Calculated properties

Formula  Space group  Theory  Result
In4Al2P5As  Pm  PET-OMAD-S (machine-learned potential)  volume of the conventional unit cell (12 atoms) 288.2 Å³; volume per atom 24.02 Å³
LaErO<sub>3</sub>  Pnma  PBE  unit-cell volume 303.8 Å³; number of formula units Z 4
LaCuSi  P6<sub>3</sub>/mmc  HSE06  conventional cell volume (Z = 2) 129.5 Å³
Y2O3  R-3c  HSEsol  conventional cell volume (hexagonal axes, Z = 6) 424.4 Å³; volume per atom 14.15 Å³